DFT results

half-Heusler TiNiSn (space group F-43m) / PBE / volume of the unit cell (12 atoms) 210.7 Å³
rhombohedral V3WNb2C3 (space group R3, rhombohedral) / PBEsol / volume of the unit cell (hexagonal axes, Z = 3) 323.3 Å³
monoclinic TiTaGe2 (space group P2/m, monoclinic) / r2SCAN / unit cell volume 65.23 Å³ / number of atoms in the cell 4
tetragonal AlPt2LaSi (space group P4/nmm, tetragonal) / PBE / cell volume 191.6 Å³ / number of atoms in the cell 10 / volume per atom 19.16 Å³
monoclinic PbGeS3 (space group P21/c, monoclinic) / r2SCAN+rVV10 / unit-cell volume (20 atoms) 497.8 Å³
WCo3Al2 (space group P4/mmm) / HSE06 / volume of the unit cell (Z = 1) 69.29 Å³
cubic NiZnScMg (space group F-43m, cubic) / r2SCAN / volume of the conventional unit cell (Z = 4) 256.3 Å³ / volume per atom 16.02 Å³
orthorhombic GaAgP2S6 (space group Pbca, orthorhombic) / r2SCAN+rVV10 / cell volume V 1807 Å³ / number of atoms in the cell 80 / volume per atom 22.59 Å³
fcc Pt / PBEsol / cell volume 60.04 Å³ / number of atoms in the cell 4 / volume per atom 15.01 Å³
cubic ZnCuRhHf (space group F-43m, cubic) / PBEsol / unit-cell volume 236.3 Å³ / number of formula units Z 4
trigonal W5Nb (space group P-3m1, trigonal) / SG4 / unit cell volume (Z = 1) 95.93 Å³ / volume per atom 15.99 Å³
orthorhombic SnAg2Au (space group Pmm2, orthorhombic) / PBEsol / conventional cell volume 150.5 Å³ / number of formula units Z 2
orthorhombic ZnPt2Ba3 (space group Pnma, orthorhombic) / r2SCAN / volume of the conventional unit cell 755.3 Å³ / number of atoms in the cell 24
tetragonal Zr6C2N (space group P42/mnm, tetragonal) / r2SCAN / unit cell volume 302.9 Å³ / number of atoms in the cell 18
tetragonal HfZr2CN2 (space group I4/mmm, tetragonal) / PET-MAD-S 1.6 (machine-learned potential) / unit cell volume (Z = 2) 147.2 Å³
La2MgIr2 (space group P4/mbm) / r2SCAN / volume of the conventional unit cell (Z = 2) 236.1 Å³
trigonal Cd2ICl (space group P3m1, trigonal) / r2SCAN+rVV10 / unit-cell volume 127.8 Å³ / number of formula units Z 1
tetragonal Ga2NiFe (space group P4/mmm, tetragonal) / r2SCAN / unit cell volume (Z = 1) 49.80 Å³
monoclinic CrNaF4 (space group C2, monoclinic) / r2SCAN+U / volume of the unit cell (24 atoms) 295.0 Å³
triclinic Cs3P2Br4Cl5 (space group P1, triclinic) / SevenNet-0 (machine-learned potential) / unit-cell volume 515.7 Å³ / number of atoms in the cell 14
orthorhombic ZnB2O4 (space group P21212, orthorhombic) / PBE / unit-cell volume 182.0 Å³ / number of atoms in the cell 14
L11 CuNi (space group R-3m, rhombohedral) / PBEsol / conventional cell volume (hexagonal axes, 6 atoms) 64.61 Å³ / volume per atom 10.77 Å³
rock-salt ScP (space group Fm-3m, cubic) / PBEsol / unit cell volume (Z = 4) 144.8 Å³ / volume per atom 18.10 Å³
Fe3GaAl2 (space group P4/mmm) / LDA / conventional cell volume 67.47 Å³ / number of formula units Z 1
trigonal In8N5P3 (space group P3m1, trigonal) / PBE / volume of the unit cell (Z = 1) 312.7 Å³ / volume per atom 19.54 Å³
tetragonal SnNiN2 (space group I-42d, tetragonal) / r2SCAN / unit-cell volume (Z = 4) 204.3 Å³ / volume per atom 12.77 Å³
trigonal SnLi2N2 (space group P-3m1, trigonal) / r2SCAN / cell volume 49.94 Å³ / number of formula units Z 1
Sn2InSbSe5 (space group Cmc21) / rVV10 / unit cell volume (36 atoms) 1025 Å³
rhombohedral Al5B2P7 (space group R3m, rhombohedral) / PET-OMAD-S (machine-learned potential) / cell volume (hexagonal axes) 750.0 Å³ / number of atoms in the cell 42
monoclinic BiCs3Br6 (space group P21/c, monoclinic) / r2SCAN+rVV10 / cell volume (Z = 2) 854.8 Å³
BaMn2Sb2 (space group I4/mmm) / revPBE+D3 (remark: D3 may have made this false) / unit-cell volume (Z = 2) 259.8 Å³
monoclinic Na2B8O13 (space group P21/c, monoclinic) / SCAN / cell volume 948.5 Å³ / number of formula units Z 4